| Compound | Space group | Functional | Result |
|---|---|---|---|
| Sr2InZrO6 | P21/c | r²SCAN | unit cell volume (20 atoms) 280.8 Å³; volume per atom 14.04 Å³ |
| BaZnGaSi2 | I-4m2 | rev-vdW-DF2 | unit cell volume (10 atoms) 215.0 Å³ |